Simulation summary

Crystal, Symmetry, Method, Result
FrSbO3, R-3, HSE06, calculated layer band gap 3.88 eV
Au2LiBr5, P1, r2SCAN+rVV10, calculated layer band gap 1.36 eV; calculated layer least direct gap 1.43 eV; calculated layer band gap with spin-orbit coupling 1.27 eV
germanium diarsenide, Pbam, HSE06, calculated layer band gap 1.87 eV
CrPSe2S2, C2/m, HSE06, calculated layer band gap 1.98 eV